First-principles data

- bcc tantalum metal: r2SCAN meta-GGA unit cell volume 36.09 Å³, number of atoms in the cell 2
- CsCl-type TaRu: DFT (PBE) volume of the conventional unit cell 31.98 Å³, number of formula units Z 1, volume per atom 15.99 Å³
- CuMnRuO6 (P-31c): r²SCAN+U unit cell volume 178.4 Å³, number of formula units Z 2
- Ti2Sn (No. 65): SevenNet-0 (machine-learned potential) unit cell volume (12 atoms) 224.5 Å³, volume per atom 18.71 Å³
- Cd4S2SeTe (R3m): r2SCAN meta-GGA unit cell volume (hexagonal axes) 550.2 Å³, number of formula units Z 3
- CuAuZnGeTe4 (No. 82): DFT (PBEsol) cell volume V 447.1 Å³, number of atoms in the cell 16
- LaAu2ZnGe (No. 107): r2SCAN meta-GGA volume of the unit cell 206.5 Å³, number of formula units Z 2
- ZnTe (R3m): SevenNet-l3i5+D3(BJ) (machine-learned potential) conventional cell volume (hexagonal axes) 510.3 Å³, number of formula units Z 9
- SnSi2O6 (No. 5): rigid-ion Morse (force field) cell volume V (18 atoms) 266.6 Å³
- CdGeTeO6 (P312): LAK cell volume V 110.5 Å³, number of formula units Z 1
- Mg3YTe4 (No. 65): DFT (PBEsol) unit cell volume 428.1 Å³, number of atoms in the cell 16
- Hf5Sb3As (No. 193): r2SCAN meta-GGA unit cell volume (Z = 2) 371.0 Å³